Calculated properties

- Ga2Al2N3P (space group Cmm2): PET-MAD-S 1.6 (machine-learned potential) unit cell volume 207.0 Å³, number of formula units Z 2, volume per atom 12.94 Å³
- ZnIn5 (space group R32): r2SCAN meta-GGA unit cell volume (hexagonal axes) 445.4 Å³, number of atoms in the cell 18, volume per atom 24.75 Å³
- GeZr3O8 (space group I-42m): PET-MAD-S 1.6+D3(BJ) (machine-learned potential) unit cell volume 261.8 Å³, number of atoms in the cell 24, volume per atom 10.91 Å³
- Sr2ScP2 (space group Ibam): r²SCAN+rVV10 unit cell volume 545.6 Å³, number of atoms in the cell 20, volume per atom 27.28 Å³
- ZrMoN2 (space group P-6m2): SevenNet-l3i5 (machine-learned potential) unit cell volume (Z = 1) 45.33 Å³
- BiGaO3 (space group R32): DFT (PBE) unit cell volume (hexagonal axes, Z = 6) 401.9 Å³
- CuPt-ordered GaAlAs2: PET-OMat-S (machine-learned potential) unit cell volume (hexagonal axes, 12 atoms) 284.1 Å³
- PdNi3Si4 (space group Pm): DFT (PBEsol) unit cell volume 100.2 Å³, number of formula units Z 1
- Li2SnWO6 (space group R3): vdW-DF-cx unit cell volume (hexagonal axes, Z = 3) 321.0 Å³, volume per atom 10.70 Å³
- HfMoGe4 (space group C2/m): HISS unit cell volume 192.9 Å³, number of atoms in the cell 12, volume per atom 16.08 Å³
- V6B3C (space group C2/m): DFT (PBEsol) unit cell volume (Z = 2) 202.0 Å³
- ideal β-cristobalite germanium dioxide (space group Fd-3m): LAK unit cell volume 501.5 Å³, number of formula units Z 8, volume per atom 20.89 Å³
- TiVGe4 (space group F222): SevenNet-0 (machine-learned potential) unit cell volume (Z = 4) 371.2 Å³
- ZrGeSi2O8 (space group P3): r2SCAN meta-GGA unit cell volume 224.3 Å³, number of formula units Z 1, volume per atom 18.69 Å³
- YSc2N3 (space group Immm): DFT (PBE) unit cell volume (Z = 2) 151.6 Å³, volume per atom 12.63 Å³
- Hf2Ti2N4SO (space group Amm2): HSE06 hybrid DFT unit cell volume (20 atoms) 337.1 Å³, volume per atom 16.85 Å³
- Nb3O2Cl5 (space group Pnnm): r2SCAN meta-GGA unit cell volume (Z = 4) 799.2 Å³
- AuCuGa2TeSe3 (space group Cm): r2SCAN meta-GGA unit cell volume 392.0 Å³, number of formula units Z 2
- Pd2AuSn4 (space group R-3m): DFT (PBEsol) unit cell volume (hexagonal axes) 452.7 Å³, number of atoms in the cell 21
- RhNi (space group P4/mmm): DFT-LDA unit cell volume (2 atoms) 23.50 Å³, volume per atom 11.75 Å³
- Si8Ge3C3Sn2 (space group Pm): PET-MAD-S 1.6 (machine-learned potential) unit cell volume 285.8 Å³, number of formula units Z 1
- NbW3S5Te3 (space group Cm): PBE+D3(BJ) unit cell volume (24 atoms) 487.6 Å³
- NaNO2 (sodium nitrite) (space group Imm2): r2SCAN meta-GGA unit cell volume (8 atoms) 102.3 Å³, volume per atom 12.79 Å³
- TiP2Se2S4 (space group Fdd2): r²SCAN+rVV10 unit cell volume 1877 Å³, number of formula units Z 8, volume per atom 26.07 Å³